| formula | space group | method | remark | result |
|---|---|---|---|---|
| Ba2 Bi1 O6 Sn1 | No. 225 | OFR2 | - | unit cell volume 613.4 Å³; number of atoms in the cell 40 |
| As2 Ca1 Ga2 | No. 166 | r²SCAN+rVV10 | - | unit cell volume (hexagonal axes) 339.6 Å³; number of atoms in the cell 15 |
| LiH | Fm-3m | GGA-PBE | - | cell volume (8 atoms) 63.88 Å³; volume per atom 7.985 Å³ |
| Fe1 Gd2 O6 Zn1 | No. 148 | r²SCAN+U | - | cell volume V (hexagonal axes) 340.5 Å³; number of atoms in the cell 30; volume per atom 11.35 Å³ |
| C1 In7 Mo2 | No. 164 | r²SCAN | - | volume of the conventional unit cell (10 atoms) 211.5 Å³; volume per atom 21.15 Å³ |
| Co1 P1 W1 | No. 62 | CHGNet 0.3.0 (machine-learned potential) | doubtful: it relaxed to a cell whose proportions differ from the given one's by over 8% | cell volume V 147.0 Å³; number of formula units Z 4 |
| K1 La1 Te2 | No. 166 | r²SCAN | - | unit cell volume (hexagonal axes, 12 atoms) 471.2 Å³; volume per atom 39.27 Å³ |
| Al1 As3 Ga2 | No. 119 | GGA-PBE | - | cell volume 286.3 Å³; number of atoms in the cell 12 |
| Ba2 Mo1 O6 Tc1 | No. 123 | r²SCAN | - | volume of the unit cell (Z = 1) 132.4 Å³ |
| BaMgIn11 | C2/m | r²SCAN | - | cell volume V (26 atoms) 717.9 Å³; volume per atom 27.61 Å³ |
| Co2CuAl | I4/mmm | OFR2 | - | unit cell volume 90.91 Å³; number of atoms in the cell 8 |
| C1 N1 Ru1 Ti1 | No. 25 | GGA-PBEsol | - | unit cell volume (4 atoms) 38.44 Å³; volume per atom 9.610 Å³ |
| CdLa2SiO6 | R-3 | r²SCAN | - | cell volume (hexagonal axes) 369.8 Å³; number of formula units Z 3; volume per atom 12.33 Å³ |
| SrZrO3 (strontium zirconate) | No. 62 | r²SCAN+rVV10 | - | unit cell volume 275.4 Å³; number of atoms in the cell 20 |
| Hf1 In5 | No. 65 | GGA-PBEsol | - | conventional cell volume 275.1 Å³; number of atoms in the cell 12 |
| SiSe2 | I-42d | CAM-B3LYP | - | unit cell volume 328.3 Å³; number of atoms in the cell 12; volume per atom 27.36 Å³ |
| NiCu5 | C2/m | GGA-PBEsol | - | cell volume V 133.7 Å³; number of atoms in the cell 12 |
| Rb2Se (rubidium selenide) | No. 43 | GGA-PBEsol | - | volume of the conventional unit cell (24 atoms) 959.0 Å³ |
| Cu3VSe4 (copper vanadium selenide) | No. 215 | r²SCAN+rVV10 | - | unit cell volume (Z = 1) 169.4 Å³ |
| Ge1 Pd1 Se4 | No. 10 | r²SCAN+D3(BJ) | - | cell volume 133.7 Å³; number of formula units Z 1 |
| Ge2 Si2 Ti3 W1 | No. 25 | GGA-PBE | - | volume of the unit cell (Z = 1) 125.2 Å³; volume per atom 15.66 Å³ |
| AmPt6B2 | P6/mmm | r²SCAN | - | cell volume (9 atoms) 149.7 Å³ |
| zinc-blende copper(I) iodide | - | PBE+D3(BJ) | - | cell volume (Z = 4) 216.2 Å³ |
| Mg2 O8 P2 Sr1 | No. 147 | HSE | - | unit cell volume 186.6 Å³; number of formula units Z 1 |